With r2SCAN+rVV10, we obtain for TiSi$_{2}$ (111) (Fddd)/LaBr$_{3}$ (10-10) a minimum distance across the interface d$_{min}$ of 3.09 Å and an interface dipole Δ of -0.16 eV.
With r2SCAN+rVV10, we obtain for CdO (100)/Si$_{3}$Ge (110) [diamond structure (100)] a minimum distance across the interface d$_{min}$ of 1.63 Å.